Simulation summary

crystal  symmetry  method  result
SrTiNbIr2  I-4m2  r2SCAN  mean Bader charge (Sr) 1.35 e; mean Bader charge (Ti) 1.39 e; mean Bader charge (Nb) 1.12 e; mean Bader charge (Ir) -1.93 e
BiCu2AlS4  I-42m  r2SCAN  mean Bader charge (Bi) 1.30 e; mean Bader charge (Cu) 0.53 e; mean Bader charge (Al) 2.33 e; mean Bader charge (S) -1.17 e